First-principles data

Q: What does r2SCAN give for ZnV7 [R-3m]?
A: The energy above hull is 24 meV/atom, the cohesive energy is 4.27 eV/atom, the states at Fermi level is 0.95 per eV per atom, the unenhanced Sommerfeld coefficient is 18.00 mJ/(mol K²) and the density is 6.55 g/cm³.

Task: estimate the r2SCAN result for Ni3Sn-type InTi3.
Answer: energy above hull 20 meV/atom, cohesive energy 4.29 eV/atom, states at Fermi level 0.68 per eV per atom, unenhanced Sommerfeld coefficient 6.40 mJ/(mol K²) and density 5.97 g/cm³